MACE-MPA-0 (machine-learned potential) predicts that Zr4FeRu3Co16 (space group P-43m) has a unit cell volume (Z = 1) of 311.7 Å³.

PET-OMat-S (machine-learned potential) gives Fe5Ir (space group Cmmm) a conventional cell volume of 148.4 Å³, a number of atoms in the cell of 12 and a volume per atom of 12.36 Å³.

PET-OMat-S+D3(BJ) (machine-learned potential) predicts that LaOBiS2 (space group P4/nmm) has a conventional cell volume of 224.1 Å³, a number of atoms in the cell of 10 and a volume per atom of 22.41 Å³.

HSE12 gives Pd7Al (space group I4/mmm) a volume of the unit cell (16 atoms) of 235.0 Å³.

MACE-MPA-0 (machine-learned potential) predicts that RuNi2Cu (space group R3m) has a conventional cell volume (hexagonal axes) of 145.1 Å³, a number of atoms in the cell of 12 and a volume per atom of 12.09 Å³.

r²SCAN+D3(BJ) predicts that Hf3Zr2SSe9 (space group Cm) has a volume of the unit cell (30 atoms) of 752.8 Å³ and a volume per atom of 25.09 Å³.

HSE06 predicts that Hg2SiO4 (space group I4_1/a) has a volume of the conventional unit cell (Z = 4) of 514.9 Å³.

r²SCAN+rVV10 predicts that ScSCl (space group Pmmn) has a unit cell volume (Z = 2) of 137.7 Å³ and a volume per atom of 22.95 Å³.

r²SCAN gives Na2B2S5 (space group Pnma) a unit-cell volume of 775.1 Å³ and a number of formula units Z of 4.

GFN1-xTB (tight binding) predicts that Mo3ReS8 (space group Pmm2) (remark: doubtful: it relaxed to a cell whose proportions differ from the given one's by over 8%) has a volume of the conventional unit cell of 212.9 Å³, a number of atoms in the cell of 12 and a volume per atom of 17.74 Å³.

PBE+D3(BJ) predicts that Cs2GeF6 (space group Fm-3m) has a unit cell volume of 751.3 Å³ and a number of atoms in the cell of 36.

MACE-MPA-0 (machine-learned potential) predicts that TiNi6Bi (space group P4/mmm) has a unit cell volume of 102.8 Å³ and a number of formula units Z of 1.

r²SCAN gives Zn5Ga6O14 (space group P-1) a unit cell volume (Z = 2) of 511.0 Å³.

MACE-MPA-0 (machine-learned potential) predicts that TiFe6Ge6 (space group P6/mmm) has a unit cell volume of 175.4 Å³, a number of formula units Z of 1 and a volume per atom of 13.49 Å³.

r²SCAN predicts that BaLa2Co (space group P-3m1) has a cell volume (4 atoms) of 147.9 Å³.

r²SCAN gives V3Be2Si (space group Cmcm) a cell volume V of 274.8 Å³, a number of atoms in the cell of 24 and a volume per atom of 11.45 Å³.